Computed values

According to r2SCAN, PdBe2 (space group Pnma, No. 62) has a shear modulus of 68 GPa and a Young's modulus of 179 GPa.